formula  space group  theory  remark  result
triclinic Ba4BiAs3O10  P1  GGA-PBEsol  -  volume of the conventional unit cell (18 atoms) 309.7 Å³; volume per atom 17.21 Å³
HTiS2  Cmcm  DFT-LDA  -  unit cell volume 227.9 Å³; number of atoms in the cell 16
rhombohedral NaCu3O2  R-3m  SevenNet-l3i5 (machine-learned potential)  -  cell volume (hexagonal axes, 18 atoms) 269.8 Å³
L12 HfPt3  -  vdW-DF-cx  -  conventional cell volume 63.86 Å³; number of atoms in the cell 4
tetragonal Ce2RhIn8  P4/mmm  r²SCAN  -  volume of the conventional unit cell (11 atoms) 269.5 Å³
tetragonal NiCu2Pt  P4/mmm  r²SCAN+rVV10  -  volume of the unit cell 48.37 Å³; number of atoms in the cell 4
rhombohedral YNi4PSe4  R-3m  r²SCAN+rVV10  -  unit cell volume (hexagonal axes) 557.7 Å³; number of atoms in the cell 30
hexagonal InGaSSe  P6_3mc  vdW-DF  -  unit cell volume 231.1 Å³; number of formula units Z 2
IrBiS  Pca21  GGA-PBEsol  -  volume of the conventional unit cell 231.9 Å³; number of atoms in the cell 12
rhombohedral Lu2PtNiSb2  R3m  GGA-PBEsol  -  unit cell volume (hexagonal axes) 378.1 Å³; number of formula units Z 3
monoclinic Sr7W4O19  C2/m  r²SCAN+rVV10  -  unit cell volume (60 atoms) 783.6 Å³
tetragonal SrIr2Sb2  P4/nmm  r²SCAN  -  cell volume (Z = 2) 221.3 Å³
hexagonal NaLiBa2Bi2  P-62m  GGA-PBE  -  cell volume V 649.3 Å³; number of formula units Z 3; volume per atom 36.07 Å³
NaCl-type ScBi  -  r²SCAN  -  cell volume 217.5 Å³; number of atoms in the cell 8
monoclinic Ga4Ta3NbO16  C2  GGA-PBEsol  -  unit cell volume (48 atoms) 510.3 Å³
rhombohedral Na2Ba2O3  R-3m  r²SCAN+rVV10  -  conventional cell volume (hexagonal axes) 364.8 Å³; number of atoms in the cell 21; volume per atom 17.37 Å³
cubic Sc2RhPd  Fm-3m  GGA-PBEsol  -  volume of the conventional unit cell 268.6 Å³; number of formula units Z 4; volume per atom 16.79 Å³
orthorhombic GdCuGa  Pnma  r²SCAN  -  volume of the unit cell 229.8 Å³; number of atoms in the cell 12
LaPSe4  P21/m  HSE06+D3  -  volume of the conventional unit cell (Z = 2) 321.2 Å³
hexagonal NbReS2Te2  P-6m2  rev-vdW-DF2  -  unit cell volume (6 atoms) 132.0 Å³
Ca7Ge3P2  Cmmm  r²SCAN  -  volume of the unit cell 717.8 Å³; number of formula units Z 2; volume per atom 29.91 Å³
trigonal SrYAu2Zn2  P-3m1  DFT-LDA  -  unit cell volume 126.7 Å³; number of formula units Z 1
Rb4PuO5  I4/m  r²SCAN+U  -  cell volume (Z = 2) 467.2 Å³
hexagonal MgZn2GaN3  P6_3mc  r²SCAN  -  cell volume V 164.1 Å³; number of formula units Z 2; volume per atom 11.72 Å³
orthorhombic PtGe2  Pnnm  SevenNet-0 (machine-learned potential)  -  unit cell volume 110.2 Å³; number of atoms in the cell 6
monoclinic CoPd  C2/m  MEAM (force field)  -  conventional cell volume 103.5 Å³; number of atoms in the cell 8; volume per atom 12.93 Å³
Fe2RhPtB4  Pm  MACE-MPA-0 (machine-learned potential)  -  conventional cell volume 74.58 Å³; number of atoms in the cell 8
Lu4Ru7Ge6  Im-3m  r²SCAN  -  conventional cell volume (34 atoms) 560.7 Å³; volume per atom 16.49 Å³
Mg3Sn2O7  Cmc21  r²SCANh  -  unit-cell volume 524.6 Å³; number of formula units Z 4
AgTlBr2Cl2  Cm  rev-vdW-DF2  -  volume of the conventional unit cell 327.6 Å³; number of formula units Z 2; volume per atom 27.30 Å³
rhombohedral LaInSeTe  R3m  PET-OMat-S (machine-learned potential)  -  unit-cell volume (hexagonal axes) 421.4 Å³; number of atoms in the cell 12
CdI2-type NiO2  -  DFT-LDA  doubtful: it relaxed to a cell whose proportions differ from the given one's by over 8%  unit cell volume (Z = 1) 27.62 Å³